DFT results

* delafossite CuInO2 in R-3m, temperature: 300: self-consistent phonons (a learned potential corrected by r²SCAN, on DFT's structure as the potential relaxed it when warm) vibrational free energy at room temperature from SCPH with an r2SCAN-corrected potential 21.7 meV atom⁻¹, vibrational entropy at 300 K by SCPH in a potential corrected to r2SCAN 95.2 J/(mol K), temperature above which the structure is dynamically stable by SCPH with a machine-learning potential corrected to r2SCAN 0.0 K
* rhombohedral KIrTe2 in R-3m, temperature: 300: self-consistent phonons (a learned potential corrected by r²SCAN+rVV10, on DFT's structure as the potential relaxed it when warm) vibrational free energy at room temperature from SCPH with an r2SCAN-corrected potential -41.2 meV atom⁻¹, vibrational entropy at 300 K by SCPH in a potential corrected to r2SCAN 155.6 J/(mol K), temperature above which the structure is dynamically stable by SCPH with a machine-learning potential corrected to r2SCAN 0.0 K
* rhombohedral Rb2Sn2O3 in R-3m, temperature: 300: self-consistent phonons (a learned potential corrected by r²SCAN, on DFT's structure as the potential relaxed it when warm) vibrational free energy at room temperature from SCPH with an r2SCAN-corrected potential -21.4 meV atom⁻¹, vibrational entropy at 300 K by SCPH in a potential corrected to r2SCAN 243.6 J/(mol K), temperature above which the structure is dynamically stable by SCPH with a machine-learning potential corrected to r2SCAN 0.0 K
* tetragonal GeSi9 in I-4m2, temperature: 300: self-consistent phonons (a learned potential corrected by r²SCAN, on DFT's structure as the potential relaxed it when warm) vibrational free energy at room temperature from SCPH with an r2SCAN-corrected potential 32.1 meV atom⁻¹, vibrational entropy at 300 K by SCPH in a potential corrected to r2SCAN 201 J/(mol K), temperature above which the structure is dynamically stable by SCPH with a machine-learning potential corrected to r2SCAN 0.0 K, SCPH anharmonicity σ at room temperature excluding zero-point fluctuations (interatomic potential corrected to the r2SCAN level) 0.14
* orthorhombic CaLaO2I in Cmcm, temperature: 300: self-consistent phonons (a learned potential corrected by r²SCAN, on DFT's structure as the potential relaxed it when warm) vibrational free energy at room temperature from SCPH with an r2SCAN-corrected potential -8.7 meV atom⁻¹, vibrational entropy at 300 K by SCPH in a potential corrected to r2SCAN 156.5 J/(mol K)
* tetragonal Rb2Ca2SbAs in P4mm, temperature: 300: self-consistent phonons (a learned potential corrected by r²SCAN+rVV10, on DFT's structure as the potential relaxed it when warm) vibrational free energy at room temperature from SCPH with an r2SCAN-corrected potential -59.4 meV atom⁻¹, vibrational entropy at 300 K by SCPH in a potential corrected to r2SCAN 268.2 J/(mol K), temperature above which the structure is dynamically stable by SCPH with a machine-learning potential corrected to r2SCAN 0.0 K
* CuInSi2As4 in I-4, temperature: 300: self-consistent phonons (a learned potential corrected by r²SCAN, on DFT's structure as the potential relaxed it when warm) vibrational free energy at room temperature from SCPH with an r2SCAN-corrected potential -10.9 meV atom⁻¹, vibrational entropy at 300 K by SCPH in a potential corrected to r2SCAN 248.0 J/(mol K), temperature above which the structure is dynamically stable by SCPH with a machine-learning potential corrected to r2SCAN 0.0 K, SCPH anharmonicity σ at room temperature excluding zero-point fluctuations (interatomic potential corrected to the r2SCAN level) 0.19
* chalcopyrite ZnSiP2 in I-42d, temperature: 300: self-consistent phonons (a learned potential corrected by r²SCAN, on DFT's structure as the potential relaxed it when warm) vibrational free energy at room temperature from SCPH with an r2SCAN-corrected potential 20.4 meV atom⁻¹, vibrational entropy at 300 K by SCPH in a potential corrected to r2SCAN 91.2 J/(mol K), temperature above which the structure is dynamically stable by SCPH with a machine-learning potential corrected to r2SCAN 0.0 K; vs experiment: standard entropy 83.6 J/(mol K) (298 K, integrated from measured Cp, low-temperature calorimetry)
* monoclinic AgAuO2 in P21/c, temperature: 300: self-consistent phonons (a learned potential corrected by r²SCAN, on DFT's structure as the potential relaxed it when warm) vibrational free energy at room temperature from SCPH with an r2SCAN-corrected potential 6.3 meV atom⁻¹, vibrational entropy at 300 K by SCPH in a potential corrected to r2SCAN 114.0 J/(mol K), temperature above which the structure is dynamically stable by SCPH with a machine-learning potential corrected to r2SCAN 0.0 K
* AcMgGeH in P-6m2, temperature: 300: self-consistent phonons (a learned potential corrected by r²SCAN, on DFT's structure as the potential relaxed it when warm) vibrational free energy at room temperature from SCPH with an r2SCAN-corrected potential 11.5 meV atom⁻¹, vibrational entropy at 300 K by SCPH in a potential corrected to r2SCAN 112.8 J/(mol K), temperature above which the structure is dynamically stable by SCPH with a machine-learning potential corrected to r2SCAN 0.0 K